Computed values

K$_2$S$_5$ (space group P2$_1$2$_1$2$_1$), CB electrons by r²SCAN + spin-orbit coupling => largest ratio of power factor to scattering time at 300 K 8.0 ×10¹⁰ W/(m K² s), largest ratio of power factor to scattering time at 600 K 14 ×10¹⁰ W/(m K² s), largest ratio of power factor to scattering time at 900 K 17 ×10¹⁰ W/(m K² s)
alpha-MoGe$_2$, p-type conduction by r²SCAN + spin-orbit coupling (remark: The undoped crystal's own electrons and holes change the coefficient by 10 μV/K or more up to 10²¹ per cm³ at 300 K, up to 10²¹ at 600 K and up to 10²¹ at 900 K, and the second set's often at heavier doping and lower temperature too. Those values, of which some even have their sign reversed, hang on the overlap, and on giving electrons and holes the same relaxation time) => largest ratio of power factor to scattering time at 300 K 1.9 ×10¹⁰ W/(m K² s), largest ratio of power factor to scattering time at 600 K 4.5 ×10¹⁰ W/(m K² s), largest ratio of power factor to scattering time at 900 K 5.0 ×10¹⁰ W/(m K² s)
SrV$_2$O$_6$ (space group C2/c), p-type conduction by HSE06 + spin-orbit coupling (remark: The holes are so heavy that they may hop rather than move in bands, which the calculation assumes) => largest ratio of power factor to scattering time at 300 K 9.1 ×10¹⁰ W/(m K² s), largest ratio of power factor to scattering time at 600 K 11 ×10¹⁰ W/(m K² s), largest ratio of power factor to scattering time at 900 K 11 ×10¹⁰ W/(m K² s)
AgGaGeSe$_4$ (space group I$\bar{4}$), CB electrons by HSE06 + spin-orbit coupling => largest ratio of power factor to scattering time at 300 K 6.1 ×10¹⁰ W/(m K² s), largest ratio of power factor to scattering time at 600 K 20 ×10¹⁰ W/(m K² s), largest ratio of power factor to scattering time at 900 K 32 ×10¹⁰ W/(m K² s)
ordered Mg$_{0.125}$Zn$_{0.875}$O (space group P3m1), CB electrons by HSE06 + spin-orbit coupling => largest ratio of power factor to scattering time at 300 K 2.1 ×10¹⁰ W/(m K² s), largest ratio of power factor to scattering time at 600 K 5.9 ×10¹⁰ W/(m K² s), largest ratio of power factor to scattering time at 900 K 11 ×10¹⁰ W/(m K² s)
LuAlO$_3$ (space group Pnma), CB electrons by HSE06 + spin-orbit coupling => largest ratio of power factor to scattering time at 300 K 2.9 ×10¹⁰ W/(m K² s), largest ratio of power factor to scattering time at 600 K 10 ×10¹⁰ W/(m K² s), largest ratio of power factor to scattering time at 900 K 21 ×10¹⁰ W/(m K² s)
KCuThS$_3$ (space group Cmcm), CB electrons by HSE06 + spin-orbit coupling => largest ratio of power factor to scattering time at 300 K 4.5 ×10¹⁰ W/(m K² s), largest ratio of power factor to scattering time at 600 K 11 ×10¹⁰ W/(m K² s), largest ratio of power factor to scattering time at 900 K 18 ×10¹⁰ W/(m K² s)
Al2Si2O5(OH)4 (space group P1), electrons by r²SCAN + spin-orbit coupling => largest ratio of power factor to scattering time at 300 K 2.9 ×10¹⁰ W/(m K² s), largest ratio of power factor to scattering time at 600 K 8.0 ×10¹⁰ W/(m K² s), largest ratio of power factor to scattering time at 900 K 15 ×10¹⁰ W/(m K² s)